Calculated properties

Cu2 Ni1 O2 in #15, at 300 K by r2SCAN+U → median heat-carrier speed in the most thermally conductive direction 1.9 km/s, median lifetime of heat-carrying phonons along the direction of highest thermal conductivity 6.1 ps
Ag1 K1 Te1 in #194, at 300 K by r2SCAN+rVV10 → median heat-carrier speed in the most thermally conductive direction 1.6 km/s, median lifetime of heat-carrying phonons along the direction of highest thermal conductivity 12 ps
matlockite-type BiOI, at 300 K by r2SCAN+rVV10 → median v_g (heat carriers, lowest-κ direction) 1.0 km/s, median τ of heat-carrying phonons along the direction of lowest κ 32 ps
Ca1 In2 Se4 in #66, at 600 K by r2SCAN+rVV10 → median v_g (heat carriers, lowest-κ direction) 1.5 km/s, median τ of heat-carrying phonons along the direction of lowest κ 4.7 ps
Ca1 F1 S2 Sc1 in #129, at 600 K by r²SCAN → median v_g (heat carriers, lowest-κ direction) 2.6 km/s, median τ of heat-carrying phonons along the direction of lowest κ 5.6 ps
dwornikite (NiSO4·H2O), at 300 K by r2SCAN+U → thermal-conductivity-weighted median phonon group velocity 2.9 km/s
Sc2OSe2 in C2/m, at 300 K by r²SCAN → median heat-carrier speed in the most thermally conductive direction 2.3 km/s, median lifetime of heat-carrying phonons along the direction of highest thermal conductivity 6.8 ps
O2 Sc1 Se1 Y1 in #11, at 300 K by r²SCAN → median v_g (heat carriers, lowest-κ direction) 2.0 km/s, median τ of heat-carrying phonons along the direction of lowest κ 14 ps